r²SCAN predicts that BaCuPtZn in R3m has an absolute value of eQV_zz/h at the copper nucleus of 33.7 MHz, a frequency of the uppermost Cu NQR line of 16.9 MHz, an EFG V_zz (Zn) of 9.94 ×10²¹ V/m², a Zn quadrupolar asymmetry parameter η_Q of 0.00, an absolute value of eQV_zz/h at the zinc nucleus of 29.3 MHz and a frequency of the uppermost Zn NQR line of 8.80 MHz.
r²SCAN gives Nb2Pd9Zr in I4/mmm an absolute value of eQV_zz/h at the niobium nucleus of 26.7 MHz and a frequency of the uppermost Nb NQR line of 4.45 MHz.
r²SCAN predicts that BaGaSn3 in I4mm has an absolute value of eQV_zz/h at the gallium nucleus of 6.74 MHz and a frequency of the uppermost Ga NQR line of 3.37 MHz.
r2SCAN+U predicts that CdCoLa2O6 in R-3 has an absolute value of eQV_zz/h at the oxygen nucleus of 5.68 MHz and a frequency of the uppermost O NQR line of 1.68 MHz.
r²SCAN gives Mo2MnB2 in Immm an absolute value of eQV_zz/h at the manganese nucleus of 3.05 MHz, a frequency of the uppermost Mn NQR line of 0.813 MHz, an EFG V_zz (B) of -0.29 ×10²¹ V/m², a B quadrupolar asymmetry parameter η_Q of 0.42, an absolute value of eQV_zz/h at the boron nucleus of 0.284 MHz and a frequency of the uppermost B NQR line of 0.146 MHz.
r²SCAN gives AlNi6V in P4/mmm an absolute value of eQV_zz/h at the aluminum nucleus of 0.151 MHz and a frequency of the uppermost Al NQR line of 0.045 MHz.
r2SCAN+rVV10 gives BeRbSe3Ti in P2_1/m an absolute value of eQV_zz/h at the beryllium nucleus of 0.188 MHz, a frequency of the uppermost Be NQR line of 0.095 MHz, an EFG V_zz (Ti) of -1.93 ×10²¹ V/m², a Ti quadrupolar asymmetry parameter η_Q of 0.20, an absolute value of eQV_zz/h at the titanium nucleus of 11.5 MHz and a frequency of the uppermost Ti NQR line of 2.46 MHz.
r²SCAN gives AlSiSr in P-6m2 an absolute value of eQV_zz/h at the aluminum nucleus of 2.29 MHz, a frequency of the uppermost Al NQR line of 0.686 MHz, an EFG V_zz (Si) of 0.11 ×10²¹ V/m² and a Si quadrupolar asymmetry parameter η_Q of 0.00.
r²SCAN predicts that InMg2Sc3 in P4/mmm has an absolute value of eQV_zz/h at the indium nucleus of 116 MHz and a frequency of the uppermost In NQR line of 19.2 MHz.
r²SCAN gives CuRhScZn in I-4m2 an absolute value of eQV_zz/h at the zinc nucleus of 6.29 MHz and a frequency of the uppermost Zn NQR line of 1.89 MHz.
r2SCAN+U+rVV10 gives Cl4CoKLi in P2_1/m an absolute value of eQV_zz/h at the lithium nucleus of 0.081 MHz, a frequency of the uppermost Li NQR line of 0.042 MHz, an EFG V_zz (Co) of -3.32 ×10²¹ V/m², a Co quadrupolar asymmetry parameter η_Q of 0.10, an absolute value of eQV_zz/h at the cobalt nucleus of 33.7 MHz and a frequency of the uppermost Co NQR line of 7.22 MHz.
r²SCAN predicts that Ba4Pd2Pt in I-42d has an absolute value of eQV_zz/h at the palladium nucleus of 71.5 MHz and a frequency of the uppermost Pd NQR line of 21.4 MHz.